formula, symmetry, system, method, remark, formation energy with Fermi level in mid gap [eV]
Y2ScN3, P-3m1, "N vacancy, site 2d at 1/3 2/3 0.85, in the growth that favours it most", r2SCAN with HSE06 band edges, "further charges may be stable; Its formation energy is below zero at every Fermi level, so either the crystal takes up this defect in bulk, or a competing phase that would limit it isn't listed", -1.75
tetragonal HgZnSe₂, No. 122, "Hg antisite on the Zn site, in the growth limit that most favours this defect", r2SCAN+rVV10 with HSE06 band edges, -, 0.17
lithiowodginite (LiTa₃O₈), -, "Mg at the Li position, in the growth limit that most favours this defect", r2SCAN with HSE06 band edges, further charges may be stable, -1.84
tetragonal Pb₄ZrTi₃O₁₂, No. 107, "Ti vacancy defect, 2a position (0, 0, 0.77), optimal growth conditions for forming this defect", r2SCAN with HSE06 band edges, -, 0.43
In4As3P, P-43m, "Ce on In's site, in the growth that favours it most", r2SCAN+rVV10 with HSE06 band edges, -, 2.11
α-Si₃N₄, -, "Fe in an interstitial position, in the growth limit that most favours this defect", r2SCAN with HSE06 band edges, further charges may be stable, 3.23
orthorhombic Zn₂GaO₂N, No. 36, "Zn vacancy defect, assuming phase equilibrium with the bulk decomposition products", r2SCAN with HSE06 band edges, -, 4.62
monoclinic ScGa₇N₈, No. 8, "N vacancy defect, 2a position (0.76, 0, 0.65), optimal growth conditions for forming this defect", r2SCAN with HSE06 band edges, further charges may be stable, 1.30